ordered Mg<sub>0.5</sub>Zn<sub>0.5</sub>Se in P-4m2; PBEsol on HSE06 bands with spin–orbit coupling; hole drift mobility μ<sub>p</sub> (⊥ c, T = 300 K): 30.85 cm²/(V s); hole mobility parallel to c at T = 300 K: 29.02 cm²/(V s); μ<sub>p</sub> (∥ strained plane, avg., 300 K): 30.85 cm²/(V s); mobility of holes along the normal to the strained plane at T = 300 K: 29.02 cm²/(V s)